| Formula | Space group | Functional | Result |
|---|---|---|---|
| V₃GaN | Cmcm | r2SCAN meta-GGA | unit cell volume (Z = 4) 236.8 Å³ |
| Ba₃GeO₅ | P4̄3m | r2SCAN meta-GGA | unit cell volume (Z = 1) 172.8 Å³ |